DFT results

hafnium tritelluride (space group No. 11)
functional: r2SCAN+rVV10
interlayer sliding barrier: 2.46 meV/Å²
interlayer slip barrier (harder-to-shear interface if there are two): 2.46 meV/Å²

strontium nitrate (space group No. 205), hole trapped by its own lattice distortion
functional: r²SCAN
self-trapping energy: 1.00 eV
energy level above the valence band maximum: 1.98 eV
structural distortion energy ΔE_dist: 0.98 eV
hopping energy barrier E_hop: 0.40 eV

As8Sb3Si8 (space group No. 147)
functional: HSE06
calculated energy gap: 0.71 eV

As4Ba3Ni4 (space group No. 47)
functional: r²SCAN
shortest Ni–As distance: 2.32 Å
shortest Ba–Ni distance: 3.25 Å